{"compound": "Ta2Nb7", "space_group": "C2/m", "method": "PET-OMAD-S (machine-learned potential)", "cell volume [Å³]": 316.4, "number of formula units Z": 2}
{"compound": "Sr2ZrSnO6", "space_group": "Pm", "method": "GGA-PBEsol", "volume of the unit cell [Å³]": 182.3, "number of formula units Z": 1, "volume per atom [Å³]": 18.23}
{"compound": "Pt₃S₂Se₂Te₂", "space_group": "P3m1", "method": "r²SCAN+rVV10", "unit cell volume (9 atoms) [Å³]": 194.3, "volume per atom [Å³]": 21.59}
{"compound": "Sc₃Pb₂", "space_group": "R3̄m", "method": "HSE", "unit cell volume (hexagonal axes, 30 atoms) [Å³]": 805.6, "volume per atom [Å³]": 26.85}
{"compound": "Ca₄S₃Cl₂", "space_group": "C2/m", "method": "r²SCAN+rVV10", "volume of the unit cell [Å³]": 457.6, "number of atoms in the cell": 18, "volume per atom [Å³]": 25.42}
{"compound": "rubidium calcium fluorocarbonate (RbCa(CO₃)F)", "space_group": "P6̄2m", "method": "r²SCAN", "volume of the conventional unit cell (21 atoms) [Å³]": 322.3}
{"compound": "Cs₂SnP₂Se₆", "space_group": "P2₁/c", "method": "r²SCAN", "conventional cell volume [Å³]": 1525, "number of atoms in the cell": 44}
{"compound": "Y₂MnPt₃Si₄", "space_group": "P4̄m2", "method": "r²SCAN", "conventional cell volume [Å³]": 170.7, "number of atoms in the cell": 10}